{"formula": "CuS", "sg": "P6₃/mmc, no. 194", "xc": "TM", "unit cell volume (4 atoms) [Å³]": 57.19}
{"formula": "Bi₂ScFeO₆", "sg": "R3, no. 146", "xc": "LDA", "unit cell volume (hexagonal axes, 30 atoms) [Å³]": 379.5}
{"formula": "CsCoRhCl₆", "sg": "C2, no. 5", "xc": "r2SCAN+U+rVV10", "unit-cell volume (18 atoms) [Å³]": 517.9}
{"formula": "SrCaPd2Si2", "sg": "P4mm", "xc": "MS-PBEl", "unit cell volume [Å³]": 132.2, "number of atoms in the cell": 6}
{"formula": "AgV4GaC2", "sg": "P-6m2", "xc": "PBEsol", "volume of the conventional unit cell (Z = 1) [Å³]": 95.14, "volume per atom [Å³]": 11.89}
{"formula": "Sr₂FeCoN₄", "sg": "Cmc2₁, no. 36", "xc": "optPBE-vdW", "volume of the conventional unit cell (32 atoms) [Å³]": 454.2}
{"formula": "RuNbO₄", "sg": "Cmmm, no. 65", "xc": "r2SCAN+rVV10", "unit cell volume (12 atoms) [Å³]": 133.9, "volume per atom [Å³]": 11.16}
{"formula": "Ta3NbPbB4", "sg": "Immm", "xc": "r2SCAN", "unit cell volume (36 atoms) [Å³]": 482.4}
{"formula": "MgRh₂Si", "sg": "Fm3̄m, no. 225", "xc": "PBEsol", "volume of the unit cell (Z = 4) [Å³]": 209.4}
{"formula": "NaBiSe₂", "sg": "R3̄m, no. 166", "xc": "MACE-MPA-0 (machine-learned potential)", "cell volume V (hexagonal axes, Z = 3) [Å³]": 332.3}
{"formula": "NiRhAl₄", "sg": "P4/mmm, no. 123", "xc": "rSCAN", "volume of the unit cell [Å³]": 94.14, "number of formula units Z": 1}
{"formula": "D022-Mn₃Ga", "xc": "PET-OMat-S (machine-learned potential)", "conventional cell volume (8 atoms) [Å³]": 99.53}
{"formula": "RuPt₃", "sg": "P4/mmm, no. 123", "xc": "LDA", "unit cell volume (4 atoms) [Å³]": 57.22, "volume per atom [Å³]": 14.30}
{"formula": "Nb₂AuC", "sg": "P6₃/mmc, no. 194", "xc": "MACE-MPA-0 (machine-learned potential)", "unit cell volume (Z = 2) [Å³]": 121.2}
{"formula": "MoNb2N3", "sg": "P-6m2", "xc": "r2SCAN", "unit cell volume [Å³]": 63.61, "number of formula units Z": 1}
{"formula": "WMoRu3Ir3", "sg": "Amm2", "xc": "HISS", "unit cell volume [Å³]": 220.7, "number of atoms in the cell": 16}
{"formula": "Mn₂FeCo", "sg": "I4̄m2, no. 119", "xc": "SevenNet-0 (machine-learned potential)", "unit-cell volume [Å³]": 85.32, "number of formula units Z": 2}
{"formula": "orthorhombic perovskite SmScO₃", "xc": "optB88-vdW", "volume of the conventional unit cell [Å³]": 255.8, "number of atoms in the cell": 20, "volume per atom [Å³]": 12.79}
{"formula": "TbRu₂B₂", "sg": "I4/mmm, no. 139", "xc": "HSE06", "cell volume (Z = 2) [Å³]": 148.0}
{"formula": "Cu2MgSiSe3S", "sg": "Cm", "xc": "HSE06", "cell volume [Å³]": 341.6, "number of atoms in the cell": 16}
{"formula": "HfNiCuIn", "sg": "F4̄3m, no. 216", "xc": "optB86b-vdW", "volume of the conventional unit cell (16 atoms) [Å³]": 248.9}
{"formula": "MgHfPd₂", "sg": "Cmmm, no. 65", "xc": "r2SCAN", "unit cell volume [Å³]": 139.2, "number of atoms in the cell": 8}
{"formula": "PtTa₂P₃F₃", "sg": "Cm, no. 8", "xc": "PBE+D3(BJ)", "unit-cell volume [Å³]": 289.1, "number of formula units Z": 2}
{"formula": "YMg2Au4In", "sg": "R-3m", "xc": "r2SCAN", "volume of the unit cell (hexagonal axes, 24 atoms) [Å³]": 481.2}
{"formula": "paraelectric SbSI", "sg": "Pnma, no. 62", "xc": "PBE", "unit-cell volume [Å³]": 412.1, "number of atoms in the cell": 12}
{"formula": "PtPdCoNi", "sg": "Imma", "xc": "EAM (force field)", "conventional cell volume (Z = 4) [Å³]": 205.7, "volume per atom [Å³]": 12.85}
{"formula": "NaI", "sg": "F-43m", "xc": "PBE", "volume of the unit cell [Å³]": 366.7, "number of formula units Z": 4}
{"formula": "SrBe2P2", "sg": "P-3m1", "xc": "HSE06", "cell volume V (Z = 1) [Å³]": 86.30, "volume per atom [Å³]": 17.26}
{"formula": "KAgC₂", "sg": "P4/mmm, no. 123", "xc": "PBEsol", "unit cell volume [Å³]": 93.94, "number of formula units Z": 1, "volume per atom [Å³]": 23.48}
{"formula": "CsNiI₃", "sg": "P6₃/mmc, no. 194", "xc": "PET-OMat-S+D3(BJ) (machine-learned potential)", "remark": "not the ground state", "volume of the unit cell [Å³]": 361.2, "number of atoms in the cell": 10, "volume per atom [Å³]": 36.12}
{"formula": "Sc₄GaN₅", "sg": "R3̄m, no. 166", "xc": "PBE", "unit cell volume (hexagonal axes) [Å³]": 334.0, "number of atoms in the cell": 30}
{"formula": "KLiTa₂O₆", "sg": "R32, no. 155", "xc": "SevenNet-l3i5 (machine-learned potential)", "volume of the unit cell (hexagonal axes, 30 atoms) [Å³]": 372.3}